Task: estimate the r²SCAN result for the 193Ir Mössbauer spectrum of FeIr3Zn2 in Cmmm.
Answer: mean IS (vs. metallic Ir) -0.70 mm/s

Q: What does r²SCAN give for BaBi<sub>7</sub>Ti<sub>6</sub>O<sub>24</sub> in P1?
A: The calculated smallest direct gap is 0.39 eV and the calculated E<sub>g</sub>^SOC is 0.29 eV.

Task: estimate the HSE result for NaHIBr in Cm.
Answer: calculated bandgap energy 4.73 eV

Task: estimate the r²SCAN result for CaFeIrSi<sub>2</sub> in I-4m2.
Answer: fractional change in magnetic moment per fractional change in volume 1.30 and hydrostatic bulk modulus 123 GPa

Q: What does DD-RSH-CAM give for the point defect H<sub>i</sub> in γ-BiB<sub>3</sub>O<sub>6</sub>?
A: The ε(1+/1-) − E<sub>v</sub> is 4.69 eV and the E<sub>c</sub> − ε(1+/1-) is 1.37 eV.

Task: estimate the r2SCAN+rVV10 with HSE06 band edges result for the monoclinic NbSb<sub>2</sub> (20-1)/cubic Gd<sub>2</sub>O<sub>3</sub> (110) interface (remark: this method failed a lab check: a barrier's change between two metals on one substrate; 4f levels left out).
Answer: n-type Schottky barrier height 2.31 eV and p-type Schottky barrier height 3.08 eV

Q: What does r²SCAN give for La<sub>3</sub>Ir<sub>4</sub>P<sub>4</sub> in Immm?
A: The absorptive part of the interband relative permittivity at 3 eV is 16 and the absorptive part of the interband relative permittivity at 5 eV is 9.0.

Task: estimate the HSE result for the (Sc<sub>Zr</sub>–Ta<sub>Zr</sub>) defect complex in monoclinic ZrO<sub>2</sub> (remark: the host may rearrange around Sc_Zr(+1)).
Answer: complex binding energy for (Sc<sub>Zr</sub>-Ta<sub>Zr</sub>)[2+] formed from Sc<sub>Zr</sub>[1+] + Ta<sub>Zr</sub>[1+] (positive if bound) -0.02 eV

Task: estimate the r2SCAN+rVV10 result for P-3m1 BaMg2Sb2(0001) on P4/nmm Bi2OS2(001).
Answer: ideal work of separation 0.67 J/m2 and minimum distance across the interface d<sub>min</sub> 2.58 angstrom

Task: estimate the r²SCAN result for BaPd<sub>4</sub>Au<sub>8</sub> in I4/mmm.
Answer: bulk elastic modulus 122 GPa

Q: What does r²SCAN give for CdGeP<sub>2</sub> chalcopyrite?
A: The energy above the ground-state hull is 0.0 meV/atom, the cohesion energy is 3.10 eV/atom and the theoretical density is 4.56 g/cm3.
Experiment gives it a density of 4.66 g/cm³ (298 K, X-ray).

Q: What does PET-OMAD-S (machine-learned potential) give for YTaAl in P4/nmm (remark: without LO-TO splitting)?
A: The highest Γ-point phonon frequency is 307 1/cm.